Simulation summary

DFT (LDA) gives rhombohedral ordered AgIn0.5Ga0.5O2 (R-3m) (1 + 1 superlattice) (remark: doubtful: it includes the strain energy of another functional's geometry) an enthalpy of formation of -1.38 eV atom⁻¹. rev-vdW-DF2 gives rhombohedral ordered Bi2S1.5Te1.5 (R3m) an enthalpy of formation of -0.36 eV atom⁻¹.